DFT results

Experiment gives UBN (Cmcm) a density of 12.39 g/cm³ (orthorhombic, X-ray density from lattice parameters, X-ray diffraction). Within r2SCAN, UBN (Cmcm) is found to have a density of 12.22 g/cm³, an energy above competing phases of -39 meV/atom, a cohesive energy of 6.70 eV/atom and a states at Fermi level of 0.28 per eV per atom.